Task: estimate the r2SCAN+rVV10 with HSE06 band edges result for Li on Sr's site in Sr3AlAs3 [Cmce] (site 8f at 0 0.17 0.15) (remark: further charges may be stable).
Answer: emission FWHM at 300 K for electron capture in charge state 0 0.28 eV

Task: estimate the r2SCAN with HSE06 band edges result for an Al_i center in B-ditantalum pentoxide (remark: further charges may be stable).
Answer: emission linewidth at 300 K for hole capture by the +2 charge state 0.64 eV

Q: What does r2SCAN+rVV10 with HSE06 band edges give for a Sb_Sn center in titanium tin oxide TiSnO3 [P2_1/m] (remark: further charges may be stable)?
A: The emission linewidth at 300 K for hole capture by the 0 charge state is 0.60 eV.

Task: estimate the r2SCAN with HSE06 band edges result for a Li_Ca center in strontium calcium hafnium oxide Sr3CaHf4O12 [Pm].
Answer: emission FWHM at 300 K for electron capture in charge state 0 0.66 eV

Q: What does r2SCAN+rVV10 with HSE06 band edges give for a P_Al center in indium aluminum phosphide In7AlP8 [F-43m]?
A: The emission linewidth at 300 K for hole capture by the 0 charge state is 0.26 eV.

Task: estimate the r2SCAN with HSE06 band edges result for a v_Y center in yttrium aluminum oxide Y3AlO6 [Cmc2_1] (Wyckoff position 8b at (0.19, 0.39, 0.04)).
Answer: emission FWHM at 300 K for electron capture in charge state -2 0.65 eV

Q: What does r2SCAN+rVV10 with HSE06 band edges give for a Mn_Sb center in Sb2S3 (diantimony trisulfide) [C2/m] (4i position, fractional coordinates 0.13, 0, 0.49) (remark: further charges may be stable)?
A: The emission FWHM at 300 K for electron capture in charge state 0 is 0.41 eV.

Task: estimate the r2SCAN+rVV10 with HSE06 band edges result for N on O's site in Ba2OSe [Pmn21] (remark: further charges may be stable).
Answer: emission FWHM at 300 K for electron capture in charge state 0 0.44 eV

Task: estimate the r2SCAN with HSE06 band edges result for a Li_Sr center in strontium beryllium oxide SrBe3O4 [P-62c] (remark: further charges may be stable).
Answer: emission FWHM at 300 K for electron capture in charge state 0 0.79 eV

Q: What does r2SCAN+rVV10 with HSE06 band edges give for a C_As center in AsOSbSr4 [I4mm]?
A: The emission linewidth at 300 K for hole capture by the -1 charge state is 0.36 eV.

Task: estimate the r2SCAN+rVV10 with HSE06 band edges result for a F_S center in SiS2 (silicon(IV) sulfide) [P2_1/c] (on the 4e position, fractional coordinates 0.25, 0.14, 0.49).
Answer: emission linewidth at 300 K for hole capture by the 0 charge state 0.59 eV

Q: What does r2SCAN with HSE06 band edges give for a Cl_O center in calcium-ferrite-type CaCo2O4 (crystallographic site 4c, frac. coords. [0.3, 0.25, 0.85]) (remark: further charges may be stable)?
A: The emission linewidth at 300 K for hole capture by the 0 charge state is 0.33 eV.